Simulation summary

orthorhombic YSi$_3$N$_5$ (P2$_1$2$_1$2$_1$), V$_{N}$ defect, 4a site, fractional coordinates 0.18, 0.7, 0.7, growth limit where the defect forms most readily by r2SCAN with HSE06 band edges (remark: further charges may be stable) => defect formation energy at the valence band maximum (q = -3) 15.67 eV
FeNbTe2 (P21/c) by r2SCAN+rVV10 => DOS at the Fermi level (SOC included) 0.28 per eV per atom
ScPdIn (P-62m) by DFT (r2SCAN) => scandium electric field gradient (V$_{zz}$) 1.28 ×10²¹ V/m², asymmetry parameter of the electric field gradient at Sc 0.60, magnitude of the Sc quadrupole coupling constant 6.81 MHz, highest pure quadrupole resonance frequency of scandium 1.41 MHz, indium electric field gradient (V$_{zz}$) 8.77 ×10²¹ V/m², asymmetry parameter of the electric field gradient at In 0.62
rhombohedral NiCN$_2$ (R-3m) by r2SCAN+rVV10 => heat of formation -0.01 eV/atom
Cs2ZnOs(CN)6 (Fm-3m) by DFT (r2SCAN) => C 2p orbital occupancy per atom 2.5, barycentre of the filled part of the C 2p band referenced to the valence band edge E$_v$ -3.89 eV, N 2p orbital occupancy per atom 3.8, barycentre of the filled part of the N 2p band referenced to the valence band edge E$_v$ -3.63 eV
tetragonal intermetallic Zr$_2$Rh$_2$In (P4/mbm) by optB88-vdW (remark: doubtful: it includes the strain energy of another functional's geometry) => heat of formation -0.73 eV/atom
tetragonal SnO (tin oxide) (I4/m) by r2SCAN+rVV10 shifted to the HSE06 gap => refractive index at 589 nm (E ⊥ c) 2.47, n (E ∥ c, λ = 589 nm) 2.90; vs observed: SnO (P4/nmm): refractive index = 2.78 (at 589 nm)
CaIrGe3 (I4mm), (100) surface, ending in CaIrGe3 over CaIrGe3 by DFT (r2SCAN) => E$_{surf}$ 0.93 J/m2
CdSnS2 (P63mc) by MS2 (remark: doubtful: it includes the strain energy of another functional's geometry) => heat of formation -0.41 eV/atom
CuAu-I ordered InGaAs$_2$, Si$_{In}$-V$_{As}$ complex, ordered mixed crystal by DFT (r2SCAN) => complex binding energy for (Si$_{In}$–V$_{As}$)$^{2+}$ from Si$_{In}^{+}$ + V$_{As}^{+}$ (energy cost of separating the pair) -0.70 eV
monoclinic Na$_2$CuRhF$_8$ (sodium copper rhodium fluoride) (C2/m) by r2SCAN+U => magnetic moment at the Cu site 0.77 Bohr magnetons, magnetic moment at the Rh site 0.58 Bohr magnetons
glassy (HfO$_2$)$_{0.579}$(SrO)$_{0.328}$(Sc$_2$O$_3$)$_{0.093}$ by r2SCAN+rVV10 (remark: a learned potential made the glass; this method failed its lab check; its conductivities tend to be low) => Allen–Feldman thermal conductivity κ$_{AF}$ at room temperature 0.720 W/m·K, thermal diffusivity at room temperature 0.309 mm²/s